Calculations on TaMo8 (space group I4/mmm) (strained +0.75% in shear between [001] and [100]) with EAM (force field) (remark: without LO-TO splitting) yield a top zone-centre optical mode of 252 1/cm.
Calculations on Sc2ZrZn5 (space group I4/mmm) with r2SCAN meta-GGA yield a bulk modulus K of 93 GPa.